Al2Fe3Ge (No. 194) by r2SCAN → intensity reflection coefficient at 450 nm 53 %, intensity reflection coefficient at 550 nm 52 %, intensity reflection coefficient at 633 nm 49 %, intensity reflection coefficient at 650 nm 49 %
(001)-oriented FeB surface (No. 63), terminated by FeB over FeB by r2SCAN → direction-averaged surface stress (tensile positive) 3.6 N/m
FeMnSi5 (No. 63) by r2SCAN → ρ 4.57 g/cm³, formation energy with respect to competing phases 80 meV per atom, E_coh 4.61 eV/atom, total DOS at the Fermi energy 0.28 per eV per atom
MnLiNaSe3 (No. 11) by r2SCAN → atomic volume 20.8 Å³/atom
LiRhZnSn (F-43m) by r2SCAN → dNN(Li–Sn) 2.70 Å, dNN(Li–Zn) 2.70 Å, dNN(Rh–Zn) 2.70 Å
Rh3Mo in contact with HfO2 by r2SCAN (remark: a learned potential made the glass) → metal work function after separation from the dielectric 4.442 eV, work of adhesion Wad for rigid separation 1.865 J/m2
awaruite (Ni3Fe) by OFR2 → Fe spin moment 2.96 Bohr magnetons, Ni spin moment 0.73 Bohr magnetons; vs lab value: ordered moment 2.97 μB (Cu3Au type (L1_2), for Fe, 298 K, neutron diffraction and magnetization), ordered moment 0.62 μB (Cu3Au type (L1_2), for Ni, 298 K, neutron diffraction and magnetization)
CaSn2Br6 (R-3m) by rVV10 → atomic volume 33.6 Å³/atom